1. CaFe2O4-type BaLa2O4, O vacancy hopping, ion charge: -2, path: the easiest: HSE06 on a learned potential's paths E_mig 0.37 eV